Within r2SCAN+rVV10, tetragonal ordered AgGa0.5Al0.5Te2 (I-4, no. 82) is found to have a 4d orbital population per Ag atom (occupied states) of 9.9, an occupied Ag 4d band center relative to the valence band maximum of -3.84 eV, a 4s orbital population per Ga atom (occupied states) of 1.2, an occupied Ga 4s band center relative to the valence band maximum of -7.27 eV, a 4p orbital population per Ga atom (occupied states) of 1.9 and a 3p orbital population per Al atom (occupied states) of 1.8.

Within r2SCAN with HSE06 band edges, antisite O on the S sublattice (OS) in tetragonal Sr2CuGaO3S (P4/nmm, no. 129) is found to have a (0/-2) level relative to the valence band maximum of 1.48 eV and a (0/-2) level's depth below the conduction band minimum of 0.58 eV.

orthorhombic Hf2C (Pnma, no. 62) was studied in SevenNet-l3i5 (machine-learned potential), where its volume equals 16.4 Å3/atom.

Within PET-OMat-S (machine-learned potential), orthorhombic Ag2GeSe2Te (Cmc2_1, no. 36) is found to have a lowest Γ-point phonon frequency excluding acoustic modes (imaginary reported as negative) of 22.53 cm⁻¹, an average lattice thermal conductivity at 300 K of 0.450 W/(m K) and a κ_l,avg (300 K, no isotope scattering) of 0.451 W/(m K).